DFT results

formula, symmetry, method, remark, net moment per formula unit [μB]
Ti3AuRh2, "P4/mmm, #123", PBEsol, -, 0.24
LiTaRu2, "Fm-3m, #225", r2SCAN, -, 0.00
ZnAl3TiN5, P63mc, r2SCAN, -, 0.00
Sc3Mg, "Pm-3m, #221", r2SCAN, -, 2.30
YCoO3, Pnma, r²SCAN+U, -, 0.00
Mg3Mn2HgTe6, "P3m1, #156", mTASK, not the ground state, 10.00
Mg2Au, "P4/mmm, #123", r2SCAN, -, 0.00
Mn3B4, Immm, vdW-DF-cx, -, 2.04